When Ti₄C [No. 166] is calculated with r²SCAN, the net magnetization is 0.00 Bohr magnetons per atom.
We ran r2SCAN+rVV10 on InSnTe₂ [No. 123] and found that its net magnetization is 0.00 Bohr magnetons per atom.
We ran r²SCAN on A15 Mo₃Pt [No. 223] and found that its net magnetization is 0.00 Bohr magnetons per atom.
We ran HSE06 on Rh₇Co [No. 225] (remark: not the ground state) and found that its net magnetization is 0.41 Bohr magnetons per atom.
We ran r²SCAN on La3Ag3Al [C2/m] and found that its net magnetization is 0.11 Bohr magnetons per atom.
We ran r²SCAN on Ti2PdAg [Fm-3m] (on the lattice of Sc2PdAg) and found that its net magnetization is 0.71 Bohr magnetons per atom.
As measured, Co0.5Ni0.5 (alloy, fcc, Fm-3m) has a saturation moment per atom of 1.173 μB (298 K). When CoNi [No. 166] is calculated with PBEsol+SOC, the net magnetization is 1.14 Bohr magnetons per atom.
When YCoCu [Imma] is calculated with r²SCAN, the net magnetization is 0.00 Bohr magnetons per atom.
When CsTlO₂ [No. 194] is calculated with r2SCANh, the net magnetization is 0.00 Bohr magnetons per atom.
When SiN [No. 194] is calculated with HSE06+D3, the net magnetization is 0.00 Bohr magnetons per atom.
We ran r2SCAN+rVV10 on B32 LiIn and found that its net magnetization is 0.00 Bohr magnetons per atom.
We ran r2SCAN+rVV10 on Na3CoF6 [P21/c] and found that its net magnetization is 0.00 Bohr magnetons per atom.
When Sr2Co2In [Immm] (spins alternating (001) planes) is calculated with r2SCAN+rVV10, the net magnetization is 0.00 Bohr magnetons per atom.
When MnZrF6 [Fm-3m] (on the lattice of MnTiF6) is calculated with DD-r2SCANH, the net magnetization is 0.62 Bohr magnetons per atom.
When Ba4CaCu2Fe4F28 [C2] is calculated with r2SCAN+U, the net magnetization is 0.51 Bohr magnetons per atom.
When FeAl [No. 221] is calculated with LDA, the net magnetization is 0.29 Bohr magnetons per atom.